First-principles data

Q: What does r²SCAN, for the best-conducting or the mean polarisation give for Zr5Al3N [P6_3/mcm] (wavelength: 920, thickness: 10) (remark: above a zero of ε1 at 1.12 eV that is too damped to count)?
A: The lowest plasmon resonance energy (max-conductivity or avg. polarization) is 16.05 eV.

Q: What does r²SCAN, for the best-conducting or the mean polarisation give for MnNb3S6 [P6_322]?
A: The lowest plasmon resonance energy (max-conductivity or avg. polarization) is 0.71 eV.

Q: What does r²SCAN, for the best-conducting or the mean polarisation give for VAl [Cmmm] (remark: above a zero of ε1 at 0.99 eV that is too damped to count)?
A: The lowest plasmon resonance energy (max-conductivity or avg. polarization) is 18.10 eV.

Q: What does r²SCAN, for the best-conducting or the mean polarisation give for CsBa4SrTa3Nb3O18 [Pmm2]?
A: The lowest plasmon resonance energy (max-conductivity or avg. polarization) is 2.07 eV.

Task: estimate the r²SCAN, for the best-conducting or the mean polarisation result for SmPdZn [P-62m] (remark: above a zero of ε1 at 2.73 eV that is too damped to count).
Answer: lowest plasmon resonance energy (max-conductivity or avg. polarization) 12.56 eV

Task: estimate the r²SCAN, for the best-conducting or the mean polarisation result for Hf4AlC2 [P6_3/mmc] (remark: above a zero of ε1 at 2.39 eV that is too damped to count).
Answer: lowest plasmon resonance energy (max-conductivity or avg. polarization) 18.17 eV

Q: What does r²SCAN, for the best-conducting or the mean polarisation give for Mg4Cu20CdZn15 [R-3m] (remark: above a zero of ε1 at 2.36 eV that is too damped to count)?
A: The lowest plasmon resonance energy (max-conductivity or avg. polarization) is 12.94 eV.